r2SCAN+rVV10 run on amorphous Si67Zr18Al15 oxide (remark: a learned potential made the glass) finished: density ρ = 2.787 g cm⁻³, Young's modulus E = 69.406 GPa, mean number of nearest neighbours around a cation = 4.309, mean nearest-neighbour bond distance = 1.751 Å, formation energy = -3.085 eV/atom
r2SCAN+U run on Mn3Nb8O16 in Pmna finished: density ρ = 5.84 g cm⁻³, formation energy ΔE_cp relative to the most competing phases = 37 meV per atom, Fermi-level density of states = 0.21 per eV per atom
r2SCAN meta-GGA run on orthorhombic Al2LaN3 in Cmc21 finished: density ρ = 4.93 g cm⁻³, formation energy ΔE_cp relative to the most competing phases = 44 meV per atom, cohesive energy = 5.81 eV/atom
r2SCAN meta-GGA run on rhombohedral Mn3Ge2 in R-3m finished: density ρ = 6.83 g cm⁻³, formation energy ΔE_cp relative to the most competing phases = 64 meV per atom, cohesive energy = 3.61 eV/atom, Fermi-level density of states = 0.41 per eV per atom
r2SCAN meta-GGA run on A15 V3Sb in Pm-3n finished: density ρ = 7.73 g cm⁻³, formation energy ΔE_cp relative to the most competing phases = -70 meV per atom, cohesive energy = 4.42 eV/atom, Fermi-level density of states = 0.42 per eV per atom
r2SCAN+U run on monoclinic MoGaO2 in P2/c finished: density ρ = 6.14 g cm⁻³
r2SCAN meta-GGA run on Ba2Zn3In4Ga in P-4m2 finished: density ρ = 6.48 g cm⁻³
r2SCAN+rVV10 run on amorphous Zn56Ge30W14 oxide (remark: a learned potential made the glass) finished: density ρ = 5.46 g cm⁻³
r2SCAN meta-GGA run on ScFe6Sn6 in P6/mmm finished: density ρ = 8.16 g cm⁻³, formation energy ΔE_cp relative to the most competing phases = 51 meV per atom, cohesive energy = 4.03 eV/atom, Fermi-level density of states = 0.45 per eV per atom
r2SCAN+rVV10 run on glassy 57.4SnO2·20.5SiO2·19.5MgO·2.6Ga2O3 (remark: a learned potential made the glass) finished: density ρ = 5.21 g cm⁻³
r2SCAN meta-GGA run on Ca2IrRhAg in Cm finished: density ρ = 7.577 g cm⁻³, average nearest-neighbor distance = 2.710 Å, mean separation ⟨d⟩ between rhodium and its 10 closest neighbors = 2.916 Å, mean separation ⟨d⟩ between iridium and its 10 closest neighbors = 2.916 Å
r2SCAN meta-GGA run on trigonal Nb2Ti3Sb in P-3 finished: density ρ = 6.94 g cm⁻³, formation energy ΔE_cp relative to the most competing phases = 12 meV per atom, cohesive energy = 5.19 eV/atom, Fermi-level density of states = 0.96 per eV per atom